Computed values

We ran r²SCAN on MnNa3OS3 in Cmc2_1, #36 and found that its site moments (Mn) is 1.52 μB and its site moments (O) is 0.05 μB.
We ran r2SCAN+U on NaNiInCl6 in P-31c and found that its site moments (Ni) is 1.69 μB and its site moments (Cl) is 0.04 μB.
We ran r2SCAN+U on UCs2Br2Cl4 in I4/mmm, #139 and found that its site moments (U) is 1.86 μB.
We ran r2SCAN+U on Cs2RbNpCl6 in P21/c and found that its site moments (Np) is 3.70 μB.
We ran r2SCAN+rVV10 on U2ScK3S6 in C2/m, #12 and found that its site moments (Sc) is 0.13 μB and its site moments (U) is 2.51 μB.
We ran r2SCAN+U+rVV10 on FeH10C8O12 in P-1, #2 and found that its site moments (Fe) is 3.50 μB.
When Pd2La2Ca3 in C2/m, #12 is calculated with r²SCAN, the site moments (La) is 0.10 μB.
When Ru2MgRbO8 in P-3, #147 is calculated with r²SCAN, the site moments (Ru) is 0.59 μB.